Simulation summary

compound; symmetry; case; method; remark; magnetization M [μB per atom]; experimental value
Cs2FeBrF6; I4/mmm; +2.4% uniaxial strain along [110]; rMS-RPBEl; -; 0.30; -
CoIr2Se4; Fd-3m; -; r²SCAN; -; 0.00; -
FeCo3Ir4; I4/mmm, no. 139; -; r²SCAN; -; 0.00; -
RbCeF5; C2/c, no. 15; -; r²SCAN; -; 0.00; -
CuFeS2; P-4m2; -; r²SCAN; -; 0.00; -
MgGe3Te4; Pm-3m; -; r2SCAN+rVV10; -; 0.00; -
LiNd2RuO6; P21/c, no. 14; -; r2SCAN+rVV10; 4f moments left out; 0.00; -
MnPt15Cu4; P4/mmm, no. 123; -; r²SCAN; -; 0.00; -
Co2Pt2Ni3; C2/m; +1.6% uniaxial strain along [010]; r²SCAN; -; 1.00; -
W2CoRh5; Amm2, no. 38; -; r²SCAN; -; 0.21; -
MnCo; Pm-3m, no. 221; uniaxial strain ∥ [001]: +4.5%, transverse dimensions constant; GGA-PBEsol; -; 2.02; -
full-Heusler Co2MnGa; -; uniaxial strain ∥ [110]: +1.6%, transverse dimensions constant; LDA; -; 1.02; unstrained Co2MnGa (cubic Heusler, Fm-3m): saturation moment per atom = 1.01 μB
Co4Ni8Cu; C2/m; -; r²SCAN; -; 1.03; -
Y2Co3Ga9; Cmcm, no. 63; -; r²SCAN; -; 0.00; -
Sc3TiN4; Cmmm, no. 65; -; r²SCAN; -; 0.00; -
L12 Fe3Ga; -; -; optB86b-vdW; -; 1.72; -
Mn7CuO8; P4/mmm, no. 123; same cell size and shape as Mg7CuO8; HSE; -; 2.14; -
Fe3Pt2Ni; C2/m, no. 12; under 9 GPa pressure; HSE12s; -; 1.90; -
LaFeGa; C2/m; -; r²SCAN; -; 0.58; -
CeNiGa; Pnma; -; r²SCAN; the magnetic order is undecided; 0.00; -
Li4MnCr3(PO4)4; Pm, no. 6; -; r2SCAN+U; -; 0.04; -
HfCoNiPt; Pmmm; -; r²SCAN; -; 0.22; -
CoNi14As; Amm2, no. 38; -; r²SCAN; -; 0.68; -
Ba3InAl2O8; C2/m; -; r²SCAN; -; 0.07; -